Computed values

CuPt-ordered GaAs0.5P0.5 by r²SCAN → unit cell volume (hexagonal axes, 12 atoms) 257.6 Å³
B3Ca5FO9 [Cm, #8] by r2SCANh → unit cell volume (36 atoms) 450.4 Å³
AlCu [Pm-3m, #221] by PBEsol → unit cell volume (Z = 1) 26.03 Å³
Ta4W5 [C2/m, #12] by r²SCAN → unit cell volume 301.9 Å³, number of formula units Z 2, volume per atom 16.77 Å³
AuCsF3 [I4/mmm, #139] by r²SCAN → unit cell volume (Z = 4) 411.2 Å³
As4Fe4Se3Te [P1, #1] by PBEsol → unit cell volume (12 atoms) 191.0 Å³
AsFe2 [P4/nmm, #129] by MACE-MPA-0 (machine-learned potential) → unit cell volume (6 atoms) 77.88 Å³, volume per atom 12.98 Å³
Br5Na3Tl2 [C2/m, #12] by HSEsol → unit cell volume 606.1 Å³, number of atoms in the cell 20
kieserite (H2MgO5S) by SevenNet-l3i5 (machine-learned potential) → unit cell volume 370.2 Å³, number of atoms in the cell 36
As2Na2OSc2 [I4/mmm, #139] by rev-vdW-DF2 → unit cell volume (14 atoms) 278.1 Å³
Ga12P10SSe2 [P21, #4] by HSE06 → unit cell volume (50 atoms) 1060 Å³, volume per atom 21.20 Å³
Cs2K2Na4Te3Se [Pm] by PBEsol → unit cell volume (12 atoms) 425.1 Å³